Calculated properties

We ran r2SCAN on Ba3Bi2V3O14 (P-1, No. 2) and found that its largest atomic magnetic moment is 0.25 μ_B, its μ_0M_s is 0.00 T and its energy by which FM order is favored over the best competing order is -3 meV per magnetic atom. When CrFeSb (F-43m, No. 216) is calculated with r2SCAN, the unscreened Drude plasma energy is 3.87 eV, the energy of the lowest-lying plasmon is 15.19 eV, the solar absorptivity of the opaque material is 54 %, the visible light transmittance of a 10 nm film is 30 % and the mean imaginary part of the interband dielectric function from 800 to 2500 nm is 15.